Computed values

With r2SCAN+U, we obtain for Ag$_2$ZnMnO$_4$ (P2/m) an elastic stiffness C44 of 12.2 GPa, an elastic stiffness C55 of 13.6 GPa, an elastic stiffness C66 of 54.6 GPa, an elastic stiffness C15 of 0.4 GPa, an elastic stiffness C25 of -2.1 GPa and an elastic stiffness C35 of -8.6 GPa.

Calculations on holes in TaRhGe (Pnma) with HSE06 with spin–orbit coupling yield a peak thermoelectric power factor per relaxation time at 300 K of 3.0 ×10¹⁰ W/(m K² s), a peak thermoelectric power factor per relaxation time at 600 K of 4.2 ×10¹⁰ W/(m K² s) and a peak thermoelectric power factor per relaxation time at 900 K of 4.3 ×10¹⁰ W/(m K² s).

Calculations on K2CeBr2Cl4 (C2/m) with r2SCAN+rVV10 yield a volume per atom of 31 Å³ per atom.

Calculations on the Pd$_\text{Zr}$ defect in O-Zr glass (33.3 at.% Zr, balance O) with HSE06 (remark: this method failed its lab check; a learned potential made the glass) yield a standard deviation of the (0/-2) charge transition level above the VBM across sites of 0.53 eV and a standard deviation of the (-2/-4) charge transition level above the VBM across sites of 0.32 eV.

Calculations on Ta$_2$SbAsO$_{10}$ (P$\bar{4}$) with PBEsol yield a calculated E$_g$ of 2.5 eV.

Calculations on In$_3$VF$_6$ (Pnnm) with r2SCAN+U yield a depth of the other spin channel's band edge below the valence band maximum of 0.02 eV and an opposite-spin conduction band edge above the CBM of 0.38 eV.

Calculations on CoPd$_6$Al (P4/mmm) with EAM (force field) (remark: not the ground state) yield a B$_0$ of 171 GPa.

With HSE06, we obtain for C$_{21}$H$_{14}$N$_2$OS (P$\bar{1}$) a calculated E$_g$ of 3.6 eV.